DFT results

[HSEsol] Li4HgS3 (P-4m2): magnetic moment = 0.00 μB/formula unit
[HSE06] LiCs₂AsO₄ (Cmc2₁): magnetic moment = 0.00 μB/formula unit
[r2SCAN+rVV10] barium yttrium plutonium sulfide Ba₂YPuS₆ (P2₁/c): magnetic moment = 0.00 μB/formula unit
[PBEsol] manganese nickel germanide Mn₂Ni₃Ge₃ (P6₃/mcm): magnetic moment = 0.00 μB/formula unit
[r2SCAN] titanium vanadium oxide Ti₂VO₅ (C2/c) (remark: the magnetic order is undecided): magnetic moment = 0.00 μB/formula unit
[r2SCAN] manganese palladium boride Mn₃PdB₄ (Pmmn): magnetic moment = 6.95 μB/formula unit
[PBEsol+SOC] TaFe₃ intermetallic (Fm3̄m): magnetic moment = 5.02 μB/formula unit
[r2SCAN+U] potassium sodium nickel oxide K₁₅NaNi₈O₁₆ (P4/mmm): magnetic moment = 0.00 μB/formula unit
[r2SCAN+U] barium manganese fluoride Ba₂MnF₇ (P2₁/c): magnetic moment = 0.00 μB/formula unit
[PBEsol] RuFeP2 (Pmc21): magnetic moment = 0.11 μB/formula unit
[r2SCAN+rVV10] GaAgP₂S₆ (Pbca): magnetic moment = 0.00 μB/formula unit
[r2SCAN] TiHf₅Ba₂Ra₄O₁₈ (Amm2): magnetic moment = 0.00 μB/formula unit
[HSE06] Nd2AlGaO6 (R-3) (remark: another spin order may be lower): magnetic moment = 6.0 μB/formula unit
[revTPSS] TcIn intermetallic (I4/mmm): magnetic moment = 0.00 μB/formula unit
[optB86b-vdW] HP-bismuth trioxide: magnetic moment = 0.00 μB/formula unit
[r2SCAN] hafnium(IV) nitride (C2/c): magnetic moment = 0.00 μB/formula unit
[LDA] UFe2P2 (I4/mmm): magnetic moment = 0.00 μB/formula unit
[r2SCAN] aluminum chromium vanadium oxide AlCrVO₇ (P1̄): magnetic moment = 0.00 μB/formula unit
[r2SCAN+rVV10] NaRhAs (P4/nmm): magnetic moment = 0.00 μB/formula unit
[rev-vdW-DF2] Rh₃Fe₃SiGe₂ (P6̄) (remark: another spin order may be lower): magnetic moment = 8.19 μB/formula unit
[r2SCAN] NbTaO₂N₂ (P2₁): magnetic moment = 0.00 μB/formula unit
[PBEsol] manganese iron germanide Mn₂FeGe₃ (Cmmm): magnetic moment = 5.15 μB/formula unit
[r2SCAN+U] BiCoO₅P (P2₁/c): magnetic moment = 0.00 μB/formula unit
[r2SCAN] ScMnAl intermetallic (Imma): magnetic moment = 0.00 μB/formula unit